DFT results

Crystal; Symmetry; System; Theory; Result; experimental value
B3N2P; I-4m2, #119; at 9 GPa; DSH; computed minimum direct band gap 2.651 eV; -
Mg2AgAlS4; I-42m, #121; (100) slab, 8.5 Å film; DFT (PBEsol); computed minimum direct band gap 1.764 eV; -
SnPtS4; P3m1, #156; -; DFT-LDA; computed minimum direct band gap 1.322 eV; -
Cd2HgZn2Te5; R3m; -; HSE06 hybrid DFT; "computed minimum direct band gap 1.099 eV; hole effective mass mh* harmonically averaged over directions 0.232 m_0"; -
ordered MgS0.75Te0.25; R3m, #160; -; Hartree-Fock; computed minimum direct band gap 7.673 eV; -
SrCaNI; P-3m1, #164; -1.5% biaxial strain in the (0001) plane, other dimensions held; HSE06 hybrid DFT; computed minimum direct band gap 3.100 eV; -
indium gallium zinc oxide; R3m, #160; -3% biaxial strain in the (0001) plane, other dimensions held; r2SCAN0; computed minimum direct band gap 4.263 eV; unstrained InGaZnO4 (R-3m): band gap = 3.5 eV (single crystal)
Li2PbGeS4; I-42m; -1.2% uniaxial strain along [001]; HSE06 hybrid DFT; computed minimum direct band gap 3.119 eV; -
In2AlP2As; I-4m2, #119; on the lattice of Ga2AlP2As; MN15-L; computed minimum direct band gap 1.910 eV; -
NaAuI3; C2/m, #12; -; HSE06 hybrid DFT; computed minimum direct band gap 1.268 eV; -
SrPbGeSe4; Ama2; -; DFT-LDA; computed minimum direct band gap 1.411 eV; -
Ti3Pt2NiSi3; P3m1, #156; -; B3PW91; computed minimum direct band gap 2.249 eV; -